{"compound": "tetragonal TaO2(110)/rhombohedral Bi2Se3(0001) interface", "method": "r2SCAN+rVV10", "remark": "this method failed a lab check: work of separation", "work of separation [J/m²]": 0.79}
{"compound": "CsBCl4", "space_group": "P42/nmc", "method": "DFT (r2SCAN)", "r2SCAN gap without the coupling [eV]": 5.78}